We ran derived from AMSET without the carriers' screening of phonons (r2SCAN's bands fitted to HSE06's, with spin-orbit coupling), and from the phonons' Boltzmann equation (r2SCAN+rVV10) on 1T-SnSe2 (P-3m1) (temperature: 300) and found that its peak figure of merit with electrons at 600 K for the lattice scaled from 300 K is 0.35.